Computed values

Crystal & Space group & Method & Cohesion energy [eV/atom] & DOS at E$_{F}$ [per eV per atom] & Bare Sommerfeld coefficient [mJ/(mol K²)] & Mass density [g/cm3] & ΔE$_{f}$ with SOC [eV/atom] \\
\hline
PaPuSe4 & P4/mmm & r2SCAN+rVV10 & 5.23 & 0.11 & 1.56 & 8.33 & -1.659 \\
TaVAl$_{2}$ & I4/mmm, #139 & r²SCAN & 5.22 & 0.46 & 4.36 & 7.74 & -0.272 \\